LiCaNpO<sub>5</sub> (C2/c) was studied in DFT-HSE06, where its calculated band gap E<sub>g</sub> equals 2.96 eV.